First-principles data

KInGe2O6 (C2/c) was studied in r²SCAN, where its 3p-projected electron count per K site in the occupied bands equals 6.0, its occupied K 3p band center relative to the valence band maximum equals -10.49 eV, its 5s-projected electron count per In site in the occupied bands equals 0.5, its occupied In 5s band center relative to the valence band maximum equals -4.97 eV, its 5p-projected electron count per In site in the occupied bands equals 0.7 and its occupied In 5p band center relative to the valence band maximum equals -3.09 eV.
Within r²SCAN, Pt2SeS (P-4m2) (at 300 K) is found to have a lattice thermal conductivity (kL) of 49 W m⁻¹ K⁻¹, a monoisotopic lattice thermal conductivity of 50 W m⁻¹ K⁻¹, a lattice thermal conductivity at a crystallite size of 100 nm of 17 W m⁻¹ K⁻¹, a lattice thermal diffusivity of 26 mm²/s, a CV/V of 1.86 MJ/(m³ K) and a heat-capacity-weighted anharmonic linewidth-to-frequency ratio in percent of 0.31.
A gallium–hydrogen defect pair (Ga_Zn–H_i) in IGZO (InGaZnO4) (P2/m, No. 10) (alloy in an ordered configuration) was studied in r²SCAN (remark: at or just beyond a band edge in HSE06), where its transition level (0/2+) above Ev equals 2.12 eV.
Sc5Pd4Pt5ZnSn4(152) surface (Imm2, No. 44) was studied in r²SCAN, where its E_surf equals 1.18 J/m^2.
Within r²SCAN with HSE06 band edges, silicon-site vanadium in silicon pyrophosphate (SiP2O7) (P63/m, No. 176) is found to have a donor level (0/+) above Ev of 2.15 eV, a donor ionization energy (0/+) of 6.04 eV, an acceptor ionization energy (−/0) of 3.98 eV, an acceptor level (−/0) below Ec of 4.20 eV, a double acceptor level (2−/−) above Ev of 6.85 eV and a double acceptor level (2−/−) below Ec of 1.33 eV.
Within r²SCAN with HSE06 band edges, cadmium-site samarium (Sm_Cd) in Ag4CdSi2S7 (Cc, No. 9) (at the chemical potential limit most favorable to the defect) is found to have a defect formation energy ΔHD,q (q = +1, EF = EV) of 0.07 eV and a defect formation energy ΔHD,q (q = -1, EF = EV) of 4.27 eV.
LaSc5Al4 (P4/mmm, No. 123) was studied in r²SCAN, where its bare Drude plasma energy equals 3.00 eV, its minimum Drude plasma frequency over polarization directions equals 2.40 eV, its energy of the lowest plasmon mode equals 13.46 eV, its plasmonic quality factor −ε1/ε2 at 633 nm equals 0.18, its fraction of incident sunlight absorbed by an opaque specimen equals 40 % and its visible light transmission (VLT) through a 10 nm film equals 19 %.
titanium aluminum carbide 312 MAX phase was studied in HISS, where its average volume per atom equals 12.4 A^3/atom.
BaScCuSe3 (Cmcm, No. 63) was studied in r²SCAN, where its formation enthalpy equals -1.74 eV per atom.
RbMoF4 (P21/c) was studied in r²SCAN+U, where its mh* normal to the bc plane equals 24 m0 and its mh* (∥ b) equals 28 m0.
O vacancy in AgCuAl2O4 (P-6m2) (site 2g at 0 0 0.18) was studied in r²SCAN with HSE06 band edges (remark: further charges may be stable), where its double donor level (+/2+) above Ev equals 0.28 eV, its double donor level (+/2+) below Ec equals 2.06 eV, its donor level (0/+) above Ev equals 0.74 eV and its donor ionization energy (0/+) equals 1.59 eV.
Sr2ZnPbS4 (P2/m) was studied in mBEEF, where its formation enthalpy equals -1.36 eV per atom.